Computed values

O on F's site next to interstitial F in CaF2 (space group Fm-3m) was studied in PBE0 (remark: O_F–F_i(+1) has rearranged away from the named sites; the host may rearrange around O_F(+1)), where its Eb (O_F (q = +1) + F_i (q = 0) → (O_F–F_i) (q = +1), energy released on pairing) equals 1.59 eV. Within HSE06, a B–vacancy defect pair (BSi–VC) in 3C-SiC (space group F-43m) is found to have an Eb (EF at the VBM, energy released on pairing) of 1.94 eV, an Eb (EF at midgap, energy released on pairing) of 2.34 eV, an Eb (EF at the CBM, energy released on pairing) of 1.46 eV and an Eb (neutral defects, energy released on pairing) of 3.29 eV. A Be–Mg defect pair (BeB–MgB) in BN (space group F-43m) was studied in HSE06, where its Eb (Be_B (q = -1) + Mg_B (q = +1) → (Be_B–Mg_B) (q = 0), energy released on pairing) equals 0.94 eV, its Eb (Be_B (q = -1) + Mg_B (q = 0) → (Be_B–Mg_B) (q = -1), energy released on pairing) equals 0.46 eV and its Eb (Be_B (q = -1) + Mg_B (q = -1) → (Be_B–Mg_B) (q = -2), energy released on pairing) equals -0.76 eV. A F–vacancy defect pair (FO–VZn) in zincite (ZnO) was studied in r²SCAN, where its Eb (F_O (q = +1) + v_Zn (q = 0) → (F_O–v_Zn) (q = +1), energy released on pairing) equals 0.95 eV, its Eb (F_O (q = +1) + v_Zn (q = -1) → (F_O–v_Zn) (q = 0), energy released on pairing) equals 1.28 eV and its Eb (F_O (q = +1) + v_Zn (q = -2) → (F_O–v_Zn) (q = -1), energy released on pairing) equals 1.59 eV. Within HSE06, an Al–Sn defect pair (AlGe–SnGe) in Ge-I is found to have an Eb (EF at the VBM, energy released on pairing) of -0.14 eV, an Eb (EF at midgap, energy released on pairing) of -0.14 eV, an Eb (EF at the CBM, energy released on pairing) of -0.14 eV and an Eb (neutral defects, energy released on pairing) of -0.14 eV. Within HSE06, a F–In defect pair (FO–InSn) in rutile SnO2 (space group P4_2/mnm) is found to have an Eb (F_O (q = +1) + In_Sn (q = 0) → (F_O–In_Sn) (q = +1), energy released on pairing) of 0.44 eV and an Eb (F_O (q = +1) + In_Sn (q = -1) → (F_O–In_Sn) (q = 0), energy released on pairing) of 0.72 eV. An As–O defect pair (AsN–ON) in wurtzite GaN (space group P6_3mc) was studied in HSE06, where its Eb (EF at the VBM, energy released on pairing) equals -0.26 eV, its Eb (EF at midgap, energy released on pairing) equals 0.08 eV, its Eb (EF at the CBM, energy released on pairing) equals 0.08 eV and its Eb (neutral defects, energy released on pairing) equals 0.08 eV. Within r²SCAN, a P–H defect pair (P_Si–H_i) in hafnon (HfSiO4) (remark: some electrons of P_Si–H_i(-4) may be the host's own; some electrons of P_Si(-3) may be the host's own) is found to have an Eb (P_Si (q = -3) + H_i (q = -1) → (P_Si–H_i) (q = -4), energy released on pairing) of -0.16 eV. A N–Cu defect pair (N_O–Cu_i) in α-Al2O3 was studied in HSE06 (remark: the host may rearrange around N_O–Cu_i(-2); the host may rearrange around Cu_i(-1)), where its Eb (EF at the CBM, energy released on pairing) equals 0.28 eV. A Sc–F defect pair (Sc_Hf–F_i) in monoclinic HfO2 (space group P2_1/c) was studied in HSE06 (remark: Sc_Hf–F_i can rearrange into a lower defect; F_i can rearrange into a lower defect), where its Eb (Sc_Hf (q = -1) + F_i (q = -1) → (Sc_Hf–F_i) (q = -2), energy released on pairing) equals -0.12 eV. Within PBE0, a Mg–S defect pair (MgAl–SN) in wurtzite AlN is found to have an Eb (Mg_Al (q = 0) + S_N (q = +1) → (Mg_Al–S_N) (q = +1), energy released on pairing) of 0.35 eV and an Eb (Mg_Al (q = -1) + S_N (q = +1) → (Mg_Al–S_N) (q = 0), energy released on pairing) of 0.74 eV. Within r²SCAN, a Ca–Ga defect pair (Ca_Ga–Ga_i) in β-Ga2O3 (space group C2/m) is found to have an Eb (Ca_Ga (q = -1) + Ga_i (q = +3) → (Ca_Ga–Ga_i) (q = +2), energy released on pairing) of 1.66 eV and an Eb (Ca_Ga (q = -1) + Ga_i (q = +1) → (Ca_Ga–Ga_i) (q = 0), energy released on pairing) of 0.75 eV.